DFT (r²SCAN+U) run on Li2FeVO4 (space group I-4m2), start: r²SCAN+U finished: r²SCAN+U bandgap before the G₀W₀ correction = 0.74 eV